DFT results

Compound	Symmetry	System	Functional	Remark	Result
orthorhombic K3P11	No. 60	-	r2SCAN+rVV10	-	first moment of the normalized potassium partial phonon density of states 104 1/cm; first moment of the normalized phosphorus partial phonon density of states 282 1/cm
orthorhombic Sr3MgGa	No. 63	-	DFT (r2SCAN)	-	shortest Sr–Ga distance 3.45 angstrom; shortest Sr–Mg distance 3.47 angstrom
rhombohedral RaSrPo2	No. 166	-	r2SCAN shifted to the HSE06 gap with spin–orbit coupling	-	zero-frequency electronic refractive index 2.60; ion-clamped dielectric constant 6.74; 589 nm refractive index 3.08; double refraction at long wavelengths 0.017; Δn(589 nm) 0.039; photon energy at which the direct absorption coefficient reaches 1 μm⁻¹ 1.61 eV
monoclinic Ni2Ir	No. 8	-	DFT (r2SCAN)	-	shortest Ni–Ir distance 2.51 angstrom; minimum Ni–Ni interatomic distance 2.52 angstrom
tetragonal Rh2MgIn	No. 123	-	r2SCAN+SOC	-	cell volume per atom 15.6 Å³ per atom
tetragonal Hf5Te4	No. 87	selenium incorporated on the tellurium sublattice (SeTe), 1 in 12	MS-PBEl	-	electronic density of states near the Fermi level (within about 0.4 eV) 0.560 states/eV per atom
tetragonal MnZrSnO6	No. 102	-	r2SCAN+U	-	energy above the hull (EAH) 84 meV atom⁻¹; ρ 5.84 g/cm3; ΔEf with SOC -2.466 eV/atom
BaCaAsI	R3m	-	r2SCAN+rVV10 shifted to the HSE06 gap	-	calculated offset of the absorption onset above the band gap 0.19 eV; photon energy at which the direct absorption coefficient reaches 10 μm⁻¹ 2.52 eV; optical absorption coefficient for vertical transitions at a wavelength of 589 nm 0.00 per μm; ideal solar cell efficiency η (thickness L = 0.5 μm, direct absorption) 17.0 %
monoclinic Sn3Si5C3Ge5	No. 6	neutral vacant silicon site (VSi) (site 2 of 5), 32-atom cell	DFT (r2SCAN)	-	electronic density of states near the Fermi level (within about 0.4 eV) 0.152 states/eV per atom
rhombohedral Sn2PSe	No. 166	-	DFT (r2SCAN)	-	E_f -0.17 eV/atom
tetragonal MoO3	No. 129	hole transport	r2SCAN with spin–orbit coupling	The undoped crystal's own electrons and holes change the coefficient by 10 μV/K or more up to 10²⁰ per cm³ at 300 K, up to 10²⁰ at 600 K and up to 10²¹ at 900 K, and the second set's often at heavier doping and lower temperature too. Those values, of which some even have their sign reversed, hang on the gap, and on giving electrons and holes the same relaxation time. r2SCAN usually makes a gap too narrow. HSE06 gives these bands a gap of 0.82 eV	Seebeck coefficient at 600 K and a carrier concentration of 1e+18 cm⁻³ -122 μV K⁻¹; Seebeck coefficient at 600 K and a carrier concentration of 1e+19 cm⁻³ -116 μV K⁻¹; Seebeck coefficient at 600 K and a carrier concentration of 1e+20 cm⁻³ -15 μV K⁻¹; Seebeck coefficient at 600 K and a carrier concentration of 1e+21 cm⁻³ 117 μV K⁻¹
orthorhombic YRhIr	No. 74	-	DFT (r2SCAN)	-	calculated band gap with SOC 0.00 eV
hexagonal SrP	No. 189	-	r2SCAN+rVV10 and r2SCAN	signs depend on the cell's orientation	piezoelectric coefficient e11 -0.10 C m⁻²
rhombohedral InAsO3	No. 160	-	DFT (r2SCAN)	-	EFG tensor eigenvalue Vzz for In 6.89 ×10²¹ V/m²; In quadrupolar asymmetry parameter ηQ 0.00; absolute value of the nuclear quadrupole coupling constant of indium 129 MHz; maximum indium nuclear quadrupole resonance (NQR) frequency 21.4 MHz; EFG tensor eigenvalue Vzz for As -28.1 ×10²¹ V/m²; As quadrupolar asymmetry parameter ηQ 0.00
triclinic RbTiSe2S	No. 2	-	r2SCAN+rVV10	-	energy above the hull (EAH) 14 meV atom⁻¹; atomisation energy per atom 4.19 eV/atom; ρ 3.91 g/cm3
orthorhombic Sr3Au	No. 63	-	r2SCAN+rVV10	-	energy above the hull (EAH) 13 meV atom⁻¹; atomisation energy per atom 2.82 eV/atom; ρ 4.72 g/cm3; ΔEf with SOC -0.417 eV/atom
amorphous GeAsSe (atomic ratio Ge:As:Se = 23:17:60)	-	-	r2SCAN+rVV10	a learned potential made the glass; its conductivities tend to be high	Cahill-Watson-Pohl minimum thermal conductivity at T = 300 K 0.27 W/m·K; high-temperature k_min from the Cahill model 0.27 W/m·K; compressional wave velocity 2.24 km/s; vT 1.23 km/s
tetragonal Ba4Bi2O	No. 107	native bismuth interstitial (Bi_i)	r2SCAN+rVV10 with HSE06 band edges	further charges may be stable	(+3/+1) CTL below the CBM 0.93 eV; (0/−1) CTL above the VBM 0.42 eV; (0/−1) CTL below the CBM 0.65 eV
triclinic La7Ta3W4O30	No. 2	-	DFT (r2SCAN)	-	cell volume per atom 13.2 Å³ per atom
MgRu5Si4	P4/mmm	-	DFT (r2SCAN)	-	resistivity–mean free path product along the worst axis 32.2 ×10⁻¹⁶ Ω m²
monoclinic MnTiV4O12	No. 5	-	r2SCAN+U	-	number of electrons in occupied 2p states per O atom 4.8; barycentre of the filled part of the O 2p band referenced to the valence band edge Ev -3.99 eV
tetragonal Ca4Ga2N	No. 141	(110) surface, 8.4 Å film	DFT-PBEsol	-	E_surf 0.90 J/m^2
tetragonal Pd5AgAu4	No. 123	-	DFT (r2SCAN)	-	plasma frequency 6.46 eV; square root of the mean-square Fermi velocity 7.66 ×10⁵ m/s; resistivity–mean free path product (ρλ) 9.97 ×10⁻¹⁶ Ω m²; minimum plasma energy ħω_p 5.68 eV; ħω_p (max) 6.82 eV; ρλ along the most favorable axis 8.49 ×10⁻¹⁶ Ω m²
C4N6	Cmce	-	the static χ⁽²⁾, static, by perturbation theory	-	max. static d_eff (all polarizations parallel) 0.00 pm/V; powder-averaged static SHG coefficient 0.00 pm/V